Simulation summary

Formula & Space group & Case & Method & Remark & Formation energy at the VBM for charge state 0 [eV] & Formation energy at the VBM for charge state -1 [eV] \\
\hline
Cu6SnWSe8 & F-43m & Fe on Sn's site, in the growth that favours it most & r²SCAN with HSE06 band edges & further charges may be stable & 0.54 & 0.80 \\